- Y3Cu2Ag [P4/mmm]: r2SCAN unscreened plasma energy of free electrons 4.86 eV, least unscreened plasma energy over polarisations 4.64 eV, lowest plasmon 11.83 eV, plasmonic quality −ε1/ε2 at 633 nm 0.54, sunlight absorbed by an opaque piece 38 %, daylight through a 10 nm film 50 %
- Sr2Au4Zn3Ga [P-4m2]: r2SCAN unscreened plasma energy of free electrons 4.66 eV, least unscreened plasma energy over polarisations 3.46 eV, lowest plasmon 8.54 eV, plasmonic quality −ε1/ε2 at 633 nm 0.78, sunlight absorbed by an opaque piece 27 %, daylight through a 10 nm film 27 %
- Mg2RhPt [P4/mmm]: r2SCAN unscreened plasma energy of free electrons 6.02 eV, least unscreened plasma energy over polarisations 5.91 eV, lowest plasmon 15.42 eV, plasmonic quality −ε1/ε2 at 633 nm 0.62, sunlight absorbed by an opaque piece 33 %, daylight through a 10 nm film 29 %
- BaPdAs [P63/mmc]: r2SCAN+rVV10 unscreened plasma energy of free electrons 4.32 eV, least unscreened plasma energy over polarisations 1.15 eV, lowest plasmon 2.98 eV, width of clear window above plasmon 0.00 eV, sunlight absorbed by an opaque piece 50 %
- La3MgSn12 [P4/mmm]: r2SCAN unscreened plasma energy of free electrons 5.53 eV, least unscreened plasma energy over polarisations 5.48 eV, lowest plasmon 13.36 eV, plasmonic quality −ε1/ε2 at 633 nm 1.0, sunlight absorbed by an opaque piece 22 %, daylight through a 10 nm film 19 %
- Sc5IrPt2 [Pbam]: r2SCAN unscreened plasma energy of free electrons 2.30 eV, least unscreened plasma energy over polarisations 2.01 eV, lowest plasmon 12.25 eV, plasmonic quality −ε1/ε2 at 633 nm 0.04, sunlight absorbed by an opaque piece 47 %, daylight through a 10 nm film 31 %
- ordered Y3SiSe1.5S0.5 [C2/m]: r2SCAN unscreened plasma energy of free electrons 3.91 eV, least unscreened plasma energy over polarisations 3.60 eV, lowest plasmon 16.41 eV, sunlight absorbed by an opaque piece 61 %, daylight through a 10 nm film 48 %, width of hyperbolic range 0.00 eV
- quadruple perovskite PrCu3Mn4O12 [Im-3]: r2SCAN+U unscreened plasma energy of free electrons 2.05 eV, sunlight absorbed by an opaque piece 75 %, daylight through a 10 nm film 69 %, mean interband ε2 from 800 to 2500 nm 2.2
- LaNi2GeAs [P4/nmm]: r2SCAN unscreened plasma energy of free electrons 4.39 eV, least unscreened plasma energy over polarisations 3.68 eV, lowest plasmon 15.51 eV, sunlight absorbed by an opaque piece 47 %, daylight through a 10 nm film 34 %, width of hyperbolic range 0.00 eV
- Ba3Ag4Zn4 [Immm]: r2SCAN unscreened plasma energy of free electrons 3.65 eV, least unscreened plasma energy over polarisations 3.48 eV, lowest plasmon 7.70 eV, plasmonic quality −ε1/ε2 at 633 nm 1.0, sunlight absorbed by an opaque piece 29 %, daylight through a 10 nm film 38 %
- La2PdPt3Zn4 [P-4m2]: r2SCAN unscreened plasma energy of free electrons 4.30 eV, least unscreened plasma energy over polarisations 3.74 eV, lowest plasmon 10.93 eV, plasmonic quality −ε1/ε2 at 633 nm 0.47, sunlight absorbed by an opaque piece 38 %, daylight through a 10 nm film 35 %
- Sc2MgAu4Ga [R-3m]: r2SCAN unscreened plasma energy of free electrons 4.78 eV, least unscreened plasma energy over polarisations 4.62 eV, lowest plasmon 11.64 eV, plasmonic quality −ε1/ε2 at 633 nm 0.77, sunlight absorbed by an opaque piece 32 %, daylight through a 10 nm film 38 %
- Nb7B6C3 [Cmmm]: r2SCAN unscreened plasma energy of free electrons 3.23 eV, least unscreened plasma energy over polarisations 2.13 eV, lowest plasmon 23.71 eV, sunlight absorbed by an opaque piece 41 %, daylight through a 10 nm film 12 %, width of hyperbolic range 0.00 eV
- BaSrPdAu [F-43m]: r2SCAN unscreened plasma energy of free electrons 4.32 eV, lowest plasmon 1.20 eV, width of clear window above plasmon 0.00 eV, sunlight absorbed by an opaque piece 49 %, daylight through a 10 nm film 29 %, mean interband ε2 from 800 to 2500 nm 4.2
- Bi6AsO12 [R-3]: r2SCAN unscreened plasma energy of free electrons 1.51 eV, sunlight absorbed by an opaque piece 82 %, daylight through a 10 nm film 88 %, width of hyperbolic range 0.00 eV, mean interband ε2 from 800 to 2500 nm 1.7
- CaIn [Pm-3m]: r2SCAN unscreened plasma energy of free electrons 6.38 eV, lowest plasmon 10.64 eV, plasmonic quality −ε1/ε2 at 633 nm 1.0, sunlight absorbed by an opaque piece 33 %, daylight through a 10 nm film 39 %, mean interband ε2 from 800 to 2500 nm 12